Computed values

Hg3STe3Zn in R3m, #160 by DFT (PBEsol) -> unit-cell volume (hexagonal axes) 733.4 Å³, number of formula units Z 3, volume per atom 30.56 Å³
Co8Nb3Ti in P-4m2, #115 by PET-OMat-S (machine-learned potential) -> cell volume V (12 atoms) 150.5 Å³
B3BiP2 in P3m1, #156 by DFT (LDA) -> volume of the unit cell (12 atoms) 169.0 Å³
monoclinic Ga2O3 by DFT (PBEsol) -> conventional cell volume (Z = 4) 211.6 Å³, volume per atom 10.58 Å³
Ge2N2O in Cmc21 by MACE-MPA-0+D3(BJ) (machine-learned potential) -> unit-cell volume (Z = 4) 275.5 Å³
CSZr2 MAX phase by DFT (PBEsol) -> cell volume (Z = 2) 120.2 Å³, volume per atom 15.03 Å³
B3Mo in R-3m, #166 by TM -> volume of the unit cell (hexagonal axes) 217.7 Å³, number of formula units Z 6, volume per atom 9.073 Å³
EuMg5 in C2/m, #12 by hybrid DFT (HSE06) -> unit cell volume (Z = 2) 318.9 Å³
AuC4Cs4Rh in P-3m1, #164 by DFT (PBEsol) -> unit cell volume 285.3 Å³, number of atoms in the cell 10
GeSiO4 in C2221 by SevenNet-l3i5 (machine-learned potential) -> unit cell volume 369.4 Å³, number of atoms in the cell 24
HgS in I-4m2, #119 by HSE03 -> volume of the conventional unit cell (Z = 2) 104.6 Å³, volume per atom 26.14 Å³
tetragonal Cr2CuO4 in I41/amd, #141 by r2SCAN+U -> unit cell volume 285.3 Å³, number of atoms in the cell 28
Mo6Ni2Pt in P-3m1, #164 by EAM (force field) -> unit-cell volume (9 atoms) 140.7 Å³
NaLiZnGeSe4 in Pc by hybrid DFT (HSE06) -> conventional cell volume 412.5 Å³, number of atoms in the cell 16, volume per atom 25.78 Å³
DyVSb3 in Pbcm by DFT (PBE) -> volume of the unit cell 481.0 Å³, number of formula units Z 4, volume per atom 24.05 Å³
AuSbSn in P-43m, #215 by PET-MAD-S 1.6 (machine-learned potential) -> unit cell volume (12 atoms) 311.8 Å³
CsCl-type BiTh by r2SCAN+D3(BJ)-ATM -> volume of the unit cell 60.32 Å³, number of formula units Z 1
C6PbSi5 in Pmm2, #25 by GFN1-xTB (tight binding) -> cell volume V (12 atoms) 144.5 Å³
Pt4Sc2SiSn in Amm2, #38 by DFT (r2SCAN) -> unit-cell volume 276.3 Å³, number of formula units Z 2, volume per atom 17.27 Å³
zinc-blende MgSe by mBEEF -> unit-cell volume (8 atoms) 209.3 Å³
ordered RuGe0.25Si0.75 in R3, #146 by DFT (PBEsol) -> cell volume V (hexagonal axes, 24 atoms) 316.6 Å³
As9LiNa2 in C2/m, #12 by DFT (r2SCAN) -> conventional cell volume 551.7 Å³, number of atoms in the cell 24
AcCeLi2Te4 in P2/m, #10 by r2SCAN+rVV10 -> volume of the conventional unit cell (8 atoms) 257.8 Å³
L10 FePt in P4/mmm by DFT (PBEsol) -> cell volume 26.70 Å³, number of formula units Z 1, volume per atom 13.35 Å³